Within r²SCAN + spin-orbit coupling, MgZrCo2 (space group P4/mmm) is found to have an orbital moment μ_L of Co for spins parallel to the c axis of 0.047 Bohr magnetons and an orbital moment μ_L of Co for spins parallel to the a axis of 0.051 Bohr magnetons.

Within r²SCAN + spin-orbit coupling, LiFeCr4O8 (space group F-43m) is found to have a Cr orbital moment for magnetization along [1 −1 −1] of -0.024 Bohr magnetons and a Cr orbital moment for magnetization along [110] of -0.025 Bohr magnetons.

HfMnSb (space group Pnma) was studied in r²SCAN + spin-orbit coupling, where its orbital magnetic moment of hafnium with spins along the b axis equals -0.001 Bohr magnetons.

Within r²SCAN + spin-orbit coupling, Zr2Co4Ga3 (space group Cmce) is found to have an orbital moment μ_L of Zr for spins parallel to the a axis of -0.003 Bohr magnetons.

Within r²SCAN + spin-orbit coupling, Mn2CoIr (space group I-4m2) is found to have an orbital moment μ_L of Co for spins parallel to the c axis of 0.087 Bohr magnetons and an orbital moment μ_L of Co for spins parallel to the a axis of 0.072 Bohr magnetons.

Within r²SCAN + spin-orbit coupling, ScCo4Ge2 (space group P4_2/mnm) is found to have an orbital moment μ_L of Co for spins parallel to the c axis of 0.079 Bohr magnetons and an orbital moment μ_L of Co for spins parallel to the a axis of 0.059 Bohr magnetons.

CoNi2AuN (space group P4/mmm) was studied in r²SCAN + spin-orbit coupling, where its orbital moment μ_L of N for spins parallel to the a axis equals 0.004 Bohr magnetons.

Within r²SCAN + spin-orbit coupling, Li5MnCl8 (space group Cmmm) is found to have an orbital magnetic moment of manganese with spins along the b axis of -0.008 Bohr magnetons.

YCo2 (space group P6/mmm) was studied in r²SCAN + spin-orbit coupling, where its orbital moment μ_L of Co for spins parallel to the c axis equals 0.049 Bohr magnetons and its orbital moment μ_L of Co for spins parallel to the a axis equals 0.061 Bohr magnetons.